Calculated properties

Compound; Space group; Case; Theory; Layer thickness d (OD = 3, λ = 193 nm) [nm]; Film refractive index at 193 nm; Film extinction coefficient at 193 nm
Pd1 Se4 Ti2; No. 12; gap: HSE06; r2SCAN+rVV10, with independent particles; 67; 1.57; 1.62